{"formula": "BaPdF6", "sg": "Fm-3m", "xc": "SevenNet-l3i5 (machine-learned potential)", "bulk modulus [GPa]": 39}
{"formula": "Pt5Au3", "sg": "Cmmm", "xc": "r²SCAN", "theoretical band gap with spin-orbit coupling [eV]": 0.00}
{"formula": "PtAu2(11-20) slab", "sg": "P-3m1", "case": "7.1 Å film", "xc": "HSE06", "work function [eV]": 4.96}
{"formula": "ErSb/Ga2AsSb(001)", "xc": "r2SCAN with HSE06 band edges", "remark": "this method failed a lab check: a barrier's change between two contacts on one III–V crystal; this method failed a lab check: a barrier's change between two nitrides or other such compounds on Si or Ge; 4f levels left out", "electron barrier [eV]": 0.46, "hole barrier [eV]": -0.05}
{"formula": "NaAg2CuCl6", "sg": "P1", "xc": "r2SCAN+U", "electrons per atom (filled shells, Ag 4d)": 9.7, "band centre from the valence band top (filled shells, Ag 4d) [eV]": -2.71, "electrons per atom (filled shells, Cu 3d)": 9.4, "band centre from the valence band top (filled shells, Cu 3d) [eV]": -3.97, "electrons per atom (filled shells, Cl 3p)": 5.6, "band centre from the valence band top (filled shells, Cl 3p) [eV]": -2.66}
{"formula": "Ba2LuZrHO5", "sg": "I4mm", "xc": "r2SCAN+U, at the ground state's structure", "estimated depth of Ce³⁺'s 5d level below the conduction band [eV]": 0.29}
{"formula": "K2MgSnTe4", "sg": "I-42m", "case": "at 300 K", "xc": "r2SCAN+rVV10", "median speed (heat carriers along the worst direction) [km/s]": 1.1, "median lifetime (heat carriers along the worst direction) [ps]": 16}
{"formula": "monoclinic Dy2O3", "sg": "C2/m", "case": "Va_O, site 4i at 0.03 0 0.66", "xc": "r2SCAN with HSE06 band edges", "remark": "4f levels left out", "transition level above valence band (-1/-2) [eV]": 5.37, "transition level below conduction band (-1/-2) [eV]": 0.19}
{"formula": "Cs3VO3S", "sg": "P21/m", "xc": "r2SCAN+rVV10", "electrons per atom (filled shells, Cs 5p)": 5.9, "band centre from the valence band top (filled shells, Cs 5p) [eV]": -7.25, "electrons per atom (filled shells, V 3d)": 3.1, "band centre from the valence band top (filled shells, V 3d) [eV]": -2.84, "electrons per atom (filled shells, O 2p)": 4.9, "band centre from the valence band top (filled shells, O 2p) [eV]": -2.10}
{"formula": "Cu2ZnGeSe2S2", "sg": "Pmn21", "xc": "r²SCAN", "electrons per atom (filled shells, Cu 3d)": 9.8, "band centre from the valence band top (filled shells, Cu 3d) [eV]": -1.96, "electrons per atom (filled shells, Zn 3d)": 10, "band centre from the valence band top (filled shells, Zn 3d) [eV]": -7.49, "electrons per atom (filled shells, Ge 4s)": 1.3, "band centre from the valence band top (filled shells, Ge 4s) [eV]": -10.65}
{"formula": "Ag9GaS6", "sg": "P1", "xc": "HSE06", "theoretical least direct gap [eV]": 0.91, "theoretical band gap with spin-orbit coupling [eV]": 0.87}
{"formula": "TmPdZn", "sg": "P-62m", "xc": "r²SCAN", "interband ε2 (0.5 eV)": 125, "interband ε2 (0.75 eV)": 78, "interband ε2 (1 eV)": 35, "interband ε2 (1.25 eV)": 28, "interband ε2 (1.5 eV)": 18, "interband ε2 (2 eV)": 11}
{"formula": "CsSnH", "sg": "P21/m", "xc": "vdW-DF-C09", "remark": "without LO-TO splitting", "highest zone-center phonon [cm-1]": 1457}
{"formula": "SnS2", "sg": "Fd-3m", "case": "Al_Sn", "xc": "r2SCAN with HSE06 band edges", "transition level above valence band (0/-1) [eV]": 0.71, "transition level below conduction band (0/-1) [eV]": 1.36}
{"formula": "La2Ni4ZnGe3", "sg": "P-4m2", "xc": "r²SCAN", "lowest optical phonon at the zone centre (negative if imaginary) [cm⁻¹]": 62.99}
{"formula": "CuCr2Te4", "sg": "Fd-3m", "xc": "r2SCAN+rVV10", "states at the Fermi level [per eV per atom]": 0.33}
{"formula": "Rb2NdYS4", "sg": "P2/m", "xc": "r2SCAN+rVV10", "formation energy [eV/atom]": -2.15}
{"formula": "NaLiNpS3", "sg": "P21/m", "xc": "r²SCAN", "energy above hull [meV/atom]": 33, "cohesive energy [eV/atom]": 4.34, "density [g/cm³]": 4.59, "formation energy with spin-orbit coupling [eV/atom]": -1.678}
{"formula": "Y6RuIr5", "sg": "Immm", "xc": "r²SCAN", "wavelength (dip in reflectance) [nm]": 440, "reflectance (dip in reflectance) [%]": 31}
{"formula": "BaPtZn2", "sg": "Cmcm", "xc": "r²SCAN", "reflectance (450 nm) [%]": 43, "reflectance (550 nm) [%]": 56, "reflectance (633 nm) [%]": 61, "reflectance (650 nm) [%]": 60}
{"formula": "LaNi4Pd8", "sg": "I4/mmm", "xc": "r2SCAN+SOC", "orbital moments (spins along c, Ni) [μB]": 0.062, "orbital moments (spins along a, La) [μB]": -0.002, "orbital moments (spins along a, Ni) [μB]": 0.065}
{"formula": "Ca2HfIr4Ge3", "sg": "P-4m2", "xc": "r²SCAN", "plasma frequency [eV]": 3.07, "rms Fermi velocity [×10⁵ m/s]": 4.00, "resistivity times mean free path [×10⁻¹⁶ Ω m²]": 21.8, "lowest plasma frequency [eV]": 2.06, "highest plasma frequency [eV]": 3.46, "resistivity times mean free path along best axis [×10⁻¹⁶ Ω m²]": 16.8}
{"formula": "VCo7", "sg": "P-6m2", "xc": "r²SCAN", "electrons per atom (filled shells, V 3d)": 3.9, "band centre from the Fermi level (filled shells, V 3d) [eV]": -2.69, "electrons per atom (filled shells, Co 3d)": 7.8, "band centre from the Fermi level (filled shells, Co 3d) [eV]": -2.58}
{"formula": "Hf4SiC2Sb", "sg": "P-6m2", "xc": "r²SCAN", "shear modulus [GPa]": 81.6, "Young's modulus [GPa]": 209, "Poisson ratio": 0.28, "density [g/cm³]": 11.3, "hydrostatic bulk modulus [GPa]": 160, "universal anisotropy index": 0.60}